Ti5Te2S2 (space group C2/m)
functional: r2SCAN+rVV10
conventional cell volume (18 atoms): 336.8 Å³

rhombohedral tantalum monoxide (space group R$\bar{3}$m)
functional: HSE06
unit cell volume (hexagonal axes, Z = 3): 65.26 Å³

orthorhombic PbGe$_{7}$ (space group Pmm2)
functional: PBEsol
unit cell volume: 198.8 Å³
number of atoms in the cell: 8
volume per atom: 24.85 Å³

rhombohedral Cr$_{4}$K$_{4}$Te$_{7}$Se (space group R3m)
functional: r2SCAN+rVV10
unit cell volume (hexagonal axes): 1338 Å³
number of atoms in the cell: 48
volume per atom: 27.87 Å³

orthorhombic ruthenium aluminide (space group Cmme)
functional: PBEsol
unit cell volume: 218.3 Å³
number of atoms in the cell: 16
volume per atom: 13.64 Å³

tetragonal ZnCaO$_{2}$ (space group P$\bar{4}$m2)
functional: PBE
unit cell volume: 118.9 Å³
number of atoms in the cell: 8

tetragonal Zr$_{2}$LaBaO$_{6}$ (space group P4/mmm)
functional: PBEsol
volume of the conventional unit cell (Z = 1): 143.1 Å³

cubic SnBa$_{2}$ (space group Fm$\bar{3}$m)
functional: r²SCAN
cell volume (12 atoms): 598.1 Å³
volume per atom: 49.84 Å³

monoclinic Pd$_{14}$CoTh$_{4}$Y (space group C2/m)
functional: r²SCAN
cell volume: 720.0 Å³
number of atoms in the cell: 40

orthorhombic silicon diselenide
functional: LDA
remark: doubtful: it relaxed to a cell whose proportions differ from the given one's by over 8%
unit cell volume: 311.3 Å³
number of formula units Z: 4

orthorhombic MgAuCsTe$_{2}$ (space group Cmme)
functional: r²SCAN
unit-cell volume: 728.0 Å³
number of formula units Z: 4

tetragonal BeCrC$_{2}$ (space group I$\bar{4}$2d)
functional: r²SCAN
cell volume V (Z = 4): 156.3 Å³

tetragonal CoLaP (space group I4$_{1}$md)
functional: PET-OMat-S (machine-learned potential)
volume of the unit cell (12 atoms): 227.3 Å³
volume per atom: 18.94 Å³

orthorhombic zinc germanium nitride (space group Ima2)
functional: PBE
unit cell volume: 223.4 Å³
number of formula units Z: 4
volume per atom: 13.96 Å³

tetragonal AgK$_{2}$RbO (space group P4/mmm)
functional: r2SCAN+rVV10
unit cell volume (5 atoms): 152.8 Å³

monoclinic PuRh$_{2}$Na$_{3}$S$_{6}$ (space group C2/m)
functional: r²SCAN
unit-cell volume (24 atoms): 460.1 Å³
volume per atom: 19.17 Å³

TiGaSn (space group P4/nmm)
functional: r²SCAN
volume of the conventional unit cell: 115.2 Å³
number of formula units Z: 2

PdAlSn (space group F-43m)
functional: PET-OMAD-S (machine-learned potential)
unit-cell volume (12 atoms): 231.8 Å³
volume per atom: 19.31 Å³

Mn6CoB6 (space group Cmmm)
functional: r²SCAN
cell volume V (26 atoms): 225.4 Å³

rock-salt VC (space group Fm-3m)
functional: vdW-DF-cx
unit cell volume (Z = 4): 70.88 Å³

CuInO2 (space group P4mm)
functional: PBEsol
remark: doubtful
cell volume V: 47.06 Å³
number of formula units Z: 1

AuSc4Se3 (space group P2/c)
functional: r²SCAN
volume of the conventional unit cell (Z = 2): 333.1 Å³

trigonal LiGe$_{10}$MoTe$_{8}$Se$_{4}$ (space group P3m1)
functional: r2SCAN+rVV10
volume of the unit cell (Z = 1): 608.2 Å³

FePt12In3 (space group P4/mmm)
functional: MACE-MPA-0 (machine-learned potential)
conventional cell volume: 259.8 Å³
number of formula units Z: 1
volume per atom: 16.24 Å³

rock-salt zirconium nitride
functional: CHGNet 0.3.0 (machine-learned potential)
volume of the unit cell (8 atoms): 98.28 Å³

TiSiGe (space group Fdd2)
functional: r²SCAN
volume of the unit cell: 357.5 Å³
number of formula units Z: 8

Sc2SeS (space group R3m)
functional: r²SCAN
unit cell volume (hexagonal axes, 12 atoms): 228.1 Å³
volume per atom: 19.01 Å³

orthorhombic nickel monosilicide (space group Pmmn)
functional: MACE-MPA-0 (machine-learned potential)
remark: doubtful: it relaxed to a cell whose proportions differ from the given one's by over 8%
cell volume: 46.13 Å³
number of formula units Z: 2
volume per atom: 11.53 Å³

monoclinic Co$_{2}$Na$_{7}$O$_{6}$ (space group C2/c)
functional: optB86b-vdW
unit cell volume (60 atoms): 853.2 Å³

tetragonal Ir$_{2}$RuO$_{6}$ (space group P4$_{2}$/mnm)
functional: r²SCAN
cell volume V (Z = 2): 190.1 Å³

cubic ZnCe$_{4}$Se$_{3}$ (space group Pm$\bar{3}$m)
functional: r2SCAN+rVV10
unit-cell volume: 219.2 Å³
number of formula units Z: 1

tetragonal ZnHg$_{2}$Cd$_{2}$Te$_{5}$ (space group I$\bar{4}$m2)
functional: SevenNet-l3i5 (machine-learned potential)
volume of the conventional unit cell (20 atoms): 703.2 Å³
volume per atom: 35.16 Å³